Calculated properties

Task: estimate the r2SCAN result for RuBaOF4 [Pbcm].
Answer: E(VB) − E(VB−1) in the spin channel of the valence-band maximum 0.00 eV

Q: What does r2SCAN give for OsK2Cs2O4 [C2/m]?
A: The E(VB) − E(VB−1) in the spin channel of the valence-band maximum is 0.00 eV.

Q: What does r²SCAN+U give for BaMoB2O6 [P-1]?
A: The E(VB) − E(VB−1) in the spin channel of the valence-band maximum is 0.04 eV.

Task: estimate the r²SCAN+U+rVV10 result for Fe2NaCsBr8 [P-1].
Answer: E(VB) − E(VB−1) in the spin channel of the valence-band maximum 0.03 eV

Task: estimate the r2SCAN result for SnCrCuS4 [Imma].
Answer: E(VB) − E(VB−1) in the spin channel of the valence-band maximum 0.00 eV

Task: estimate the r²SCAN+rVV10 result for IrTl3F7 [Cm].
Answer: E(VB) − E(VB−1) in the spin channel of the valence-band maximum 0.14 eV

Task: estimate the r²SCAN+rVV10 result for In3Tl6Br14 [P3].
Answer: E(VB) − E(VB−1) in the spin channel of the valence-band maximum 1.76 eV

Q: What does r2SCAN give for Bi2AgO4 [P4/ncc]?
A: The E(VB) − E(VB−1) in the spin channel of the valence-band maximum is 0.02 eV.

Q: What does r2SCAN give for Ra2YbSbO6 [Fm-3m]?
A: The E(VB) − E(VB−1) in the spin channel of the valence-band maximum is 0.04 eV.

Task: estimate the r2SCAN result for RuCa2K3O6 [C2/m].
Answer: E(VB) − E(VB−1) in the spin channel of the valence-band maximum 0.01 eV

Task: estimate the r²SCAN+rVV10 result for NpBi2K3Te6 [C2/m].
Answer: E(VB) − E(VB−1) in the spin channel of the valence-band maximum 0.08 eV

Q: What does r²SCAN+U give for W4MgO12 [P1]?
A: The E(VB) − E(VB−1) in the spin channel of the valence-band maximum is 0.16 eV.

Task: estimate the r²SCAN+U result for MnMgO2 [Pmmn].
Answer: E(VB) − E(VB−1) in the spin channel of the valence-band maximum 0.00 eV

Q: What does r²SCAN+rVV10 give for PuLa3K4S8 [R-3m]?
A: The E(VB) − E(VB−1) in the spin channel of the valence-band maximum is 0.10 eV and the absolute energy difference between the majority- and minority-spin VBMs is 1.52 eV.

Task: estimate the r²SCAN+U result for TaCoSr3O7 [Fmm2].
Answer: E(VB) − E(VB−1) in the spin channel of the valence-band maximum 0.00 eV

Q: What does r²SCAN+U give for double perovskite CeNaCs2Cl6?
A: The E(VB) − E(VB−1) in the spin channel of the valence-band maximum is 2.25 eV and the absolute energy difference between the majority- and minority-spin VBMs is 2.26 eV.

Task: estimate the r2SCAN result for CuGaF6 [R-3].
Answer: E(VB) − E(VB−1) in the spin channel of the valence-band maximum 0.00 eV

Task: estimate the r2SCAN result for K2Cu3Se4O12 [P-1].
Answer: E(VB) − E(VB−1) in the spin channel of the valence-band maximum 0.32 eV

Task: estimate the r2SCAN result for Cu2GdLa3O8 [P4mm].
Answer: E(VB) − E(VB−1) in the spin channel of the valence-band maximum 0.08 eV

Task: estimate the r2SCAN result for NpCa2Na2O6 [C2/m].
Answer: E(VB) − E(VB−1) in the spin channel of the valence-band maximum 0.88 eV and absolute energy difference between the majority- and minority-spin VBMs 0.74 eV

Task: estimate the r2SCAN result for RuMgTeO6 [P42nm].
Answer: E(VB) − E(VB−1) in the spin channel of the valence-band maximum 0.07 eV

Q: What does r2SCAN give for Rb2ZnF6 [Fm-3m]?
A: The E(VB) − E(VB−1) in the spin channel of the valence-band maximum is 0.00 eV.

Q: What does r2SCAN give for CuAg2Na2Cl6 [C2/m]?
A: The E(VB) − E(VB−1) in the spin channel of the valence-band maximum is 0.15 eV.

Q: What does r²SCAN+U give for CoTi3V2P6O24 [P1]?
A: The E(VB) − E(VB−1) in the spin channel of the valence-band maximum is 0.00 eV and the absolute energy difference between the majority- and minority-spin VBMs is 0.83 eV.